According to DFT (r2SCAN), triclinic La17Sc6RuO36 in P1 (remark: the magnetic order is undecided) has a site magnetic moment (max.) of 2.93 Bohr magnetons, a magnetisation μ0M of 0.06 T and an energy advantage of parallel spin alignment over the best alternative arrangement of 0.0 meV per magnetic atom.
According to r²SCAN+rVV10, monoclinic La2FeTe4 in P21/m has a formation energy of -1.37 eV per atom.
At the hybrid DFT (HSE06) level, triclinic BaFe2(P2O7)2 in P-1 shows a calculated Eg of 4.15 eV.
At the r²SCAN+rVV10 level, Ag(111) on In2O3(110) (bixbyite structure) (remark: this method failed a lab check: a work of adhesion's change between two substrates) shows a work of interfacial separation per unit area of 1.26 J/m^2, a work of adhesion (limited to the metal's work of cohesion) of 1.26 J/m^2 and a wetting angle θ of 89.2 deg.